DFT results

Formula, Symmetry, experimental value, Method, Result
Rb2HgCl4, P21/m, -, r2SCAN+rVV10 shifted to the HSE06 gap, refractive index at long wavelengths 1.69; electronic permittivity 2.87; refractive index at 589 nm 1.73; birefringence at long wavelengths 0.037; birefringence at 589 nm 0.038; Abbe number 28
FrRbAg2Te2, P-3m1, -, r2SCAN+rVV10 shifted to the HSE06 gap, refractive index at long wavelengths 2.50; electronic permittivity 6.26; refractive index at 589 nm 2.79; birefringence at long wavelengths 0.531; birefringence at 589 nm 0.767; onset of direct absorption at 1 per μm 1.32 eV
Li2V(CO3)(PO4), P21, -, r2SCAN+U shifted to the HSE06 gap, refractive index at long wavelengths 1.66; electronic permittivity 2.76; refractive index at 589 nm 1.68; birefringence at long wavelengths 0.109; birefringence at 589 nm 0.120; Abbe number 41
KNiPO4 (potassium nickel phosphate), R-3, -, r2SCAN+U shifted to the HSE06 gap, refractive index at long wavelengths 1.62; electronic permittivity 2.64; refractive index at 589 nm 1.64; birefringence at long wavelengths 0.004; birefringence at 589 nm 0.005; Abbe number 58
C3H10BF4N, P21/m, -, r2SCAN+rVV10 shifted to the HSE06 gap, refractive index at long wavelengths 1.43; electronic permittivity 2.05; refractive index at 589 nm 1.44; birefringence at long wavelengths 0.003; birefringence at 589 nm 0.003; Abbe number 110
GaHPo, Cm, -, r2SCAN+rVV10 shifted to the HSE06 gap, refractive index at long wavelengths 2.88; electronic permittivity 8.28; refractive index at 589 nm 3.30; birefringence at long wavelengths 0.402; birefringence at 589 nm 0.529; onset of direct absorption at 1 per μm 1.72 eV
KTlHg2F8, P2/m, -, r2SCAN shifted to the HSE06 gap, refractive index at long wavelengths 1.67; electronic permittivity 2.79; refractive index at 589 nm 1.70; birefringence at long wavelengths 0.085; birefringence at 589 nm 0.088; Abbe number 30
LiBiCu2F8, I422, -, r2SCAN shifted to the HSE06 gap, refractive index at long wavelengths 1.61; electronic permittivity 2.59; refractive index at 589 nm 1.62; birefringence at long wavelengths 0.030; birefringence at 589 nm 0.035; Abbe number 53
EuTaO4, P2/c, -, r2SCAN shifted to the HSE06 gap, refractive index at long wavelengths 2.02; electronic permittivity 4.07; refractive index at 589 nm 2.06; birefringence at long wavelengths 0.104; birefringence at 589 nm 0.111; Abbe number 31
RbGeCl3, P21/m, -, r2SCAN+rVV10 shifted to the HSE06 gap, refractive index at long wavelengths 1.80; electronic permittivity 3.25; refractive index at 589 nm 1.85; birefringence at long wavelengths 0.080; birefringence at 589 nm 0.095; Abbe number 25
K3Tm2SbTe6, C2/m, -, r2SCAN+rVV10 shifted to the HSE06 gap, refractive index at long wavelengths 2.78; electronic permittivity 7.73; refractive index at 589 nm 3.27; birefringence at long wavelengths 0.278; birefringence at 589 nm 0.552; onset of direct absorption at 1 per μm 2.62 eV
Ba2FeMoO6 (barium iron molybdenum oxide), Immm, -, r2SCAN+U shifted to the HSE06 gap, refractive index at long wavelengths 2.47; electronic permittivity 6.10; refractive index at 589 nm 2.08; onset of direct absorption at 1 per μm 1.57 eV; calculated onset above band gap 0.45 eV; onset of direct absorption at 10 per μm 1.63 eV
C14H8F16I2N2, P-1, -, r2SCAN+rVV10 shifted to the HSE06 gap, refractive index at long wavelengths 1.59; electronic permittivity 2.54; refractive index at 589 nm 1.61; birefringence at long wavelengths 0.189; birefringence at 589 nm 0.206; Abbe number 45
C12H30O24Sm2, P-1, -, r2SCAN+rVV10 shifted to the HSE06 gap, refractive index at long wavelengths 1.59; electronic permittivity 2.54; refractive index at 589 nm 1.61; birefringence at long wavelengths 0.140; birefringence at 589 nm 0.160; Abbe number 38
K3NaMgCl6, R-3c, -, r2SCAN+rVV10 shifted to the HSE06 gap, refractive index at long wavelengths 1.61; electronic permittivity 2.58; refractive index at 589 nm 1.62; birefringence at long wavelengths 0.002; birefringence at 589 nm 0.002; Abbe number 52
FeOSe, P21/c, -, r2SCAN shifted to the HSE06 gap, refractive index at long wavelengths 3.68; electronic permittivity 13.6; refractive index at 589 nm 4.12; birefringence at long wavelengths 0.622; birefringence at 589 nm 1.329; onset of direct absorption at 1 per μm 1.23 eV
In2TaCl6, I4/mmm, -, r2SCAN+rVV10 shifted to the HSE06 gap, refractive index at long wavelengths 2.11; electronic permittivity 4.45; refractive index at 589 nm 2.20; birefringence at long wavelengths 0.055; birefringence at 589 nm 0.068; onset of direct absorption at 1 per μm 2.54 eV
LiCdMoF6, P-31c, -, r2SCAN+U shifted to the HSE06 gap, refractive index at long wavelengths 1.58; electronic permittivity 2.49; refractive index at 589 nm 1.59; birefringence at long wavelengths 0.018; birefringence at 589 nm 0.019; Abbe number 54
K2AuAsS4, P21/m, -, r2SCAN+rVV10 shifted to the HSE06 gap, refractive index at long wavelengths 2.22; electronic permittivity 4.91; refractive index at 589 nm 2.44; birefringence at long wavelengths 0.180; birefringence at 589 nm 0.504; onset of direct absorption at 1 per μm 2.11 eV
K2Mg2BiSb, P4mm, -, r2SCAN shifted to the HSE06 gap + SOC, refractive index at long wavelengths 2.86; electronic permittivity 8.15; refractive index at 589 nm 3.51; birefringence at long wavelengths 0.116; birefringence at 589 nm 0.181; onset of direct absorption at 1 per μm 1.33 eV
TlMnInBr4, P21/m, -, r2SCAN+U+rVV10 shifted to the HSE06 gap, refractive index at long wavelengths 2.10; electronic permittivity 4.40; refractive index at 589 nm 2.20; birefringence at long wavelengths 0.108; birefringence at 589 nm 0.127; Abbe number 15
BiSbS3, Pnma, -, r2SCAN shifted to the HSE06 gap + SOC, refractive index at long wavelengths 3.40; electronic permittivity 11.6; refractive index at 589 nm 4.17; birefringence at long wavelengths 0.351; birefringence at 589 nm 0.542; onset of direct absorption at 1 per μm 1.54 eV
Mg2SiO4 (dimagnesium silicate), Fddd, "Mg2SiO4 (forsterite, Pnma): refractive index = 1.66 (at 589 nm), size of the birefringence = 0.035 (at 589 nm)", r2SCAN shifted to the HSE06 gap, refractive index at long wavelengths 1.65; electronic permittivity 2.71; refractive index at 589 nm 1.66; birefringence at long wavelengths 0.018; birefringence at 589 nm 0.019; Abbe number 69
Rb4GeBr6, R-3c, -, r2SCAN+rVV10 shifted to the HSE06 gap, refractive index at long wavelengths 1.83; electronic permittivity 3.35; refractive index at 589 nm 1.89; birefringence at long wavelengths 0.005; birefringence at 589 nm 0.005; Abbe number 19
In2Ge2O7, Fd-3m, -, r2SCAN shifted to the HSE06 gap, refractive index at long wavelengths 1.99; electronic permittivity 3.94; refractive index at 589 nm 2.02; Abbe number 34; onset of direct absorption at 1 per μm 3.99 eV; calculated onset above band gap 0.91 eV
Ra2CoF6, I4/mmm, -, r2SCAN+U shifted to the HSE06 gap, refractive index at long wavelengths 1.60; electronic permittivity 2.56; refractive index at 589 nm 1.61; birefringence at long wavelengths 0.002; birefringence at 589 nm 0.002; Abbe number 83
Ag3GeF9, C2/c, -, r2SCAN shifted to the HSE06 gap, refractive index at long wavelengths 2.70; electronic permittivity 7.27; refractive index at 589 nm 1.30; birefringence at long wavelengths 1.692; birefringence at 589 nm 1.333; onset of direct absorption at 1 per μm 1.08 eV
pyrargyrite silver orthothioantimonite, -, "refractive index = 3.1 (pyrargyrite, at 589 nm), size of the birefringence = 0.2 (pyrargyrite, at 589 nm, uniaxial negative)", r2SCAN shifted to the HSE06 gap, refractive index at long wavelengths 2.76; electronic permittivity 7.61; refractive index at 589 nm 3.09; birefringence at long wavelengths 0.134; birefringence at 589 nm 0.210; onset of direct absorption at 1 per μm 2.50 eV
BaCaLaBiO6, P-1, -, r2SCAN shifted to the HSE06 gap, refractive index at long wavelengths 2.02; electronic permittivity 4.08; refractive index at 589 nm 2.08; birefringence at long wavelengths 0.043; birefringence at 589 nm 0.046; Abbe number 23
SrCuHg2F8, P-1, -, r2SCAN shifted to the HSE06 gap, refractive index at long wavelengths 1.62; electronic permittivity 2.61; refractive index at 589 nm 1.63; birefringence at long wavelengths 0.038; birefringence at 589 nm 0.043; Abbe number 47
Li2YbGeOS3, Cm, -, r2SCAN shifted to the HSE06 gap + SOC, refractive index at long wavelengths 2.32; electronic permittivity 5.37; refractive index at 589 nm 2.97; birefringence at long wavelengths 0.166; birefringence at 589 nm 0.319; onset of direct absorption at 1 per μm 2.07 eV
K4Cd2PbSn, Amm2, -, r2SCAN shifted to the HSE06 gap + SOC, refractive index at long wavelengths 3.62; electronic permittivity 13.1; refractive index at 589 nm 3.69; birefringence at long wavelengths 0.853; birefringence at 589 nm 1.923; onset of direct absorption at 1 per μm 0.55 eV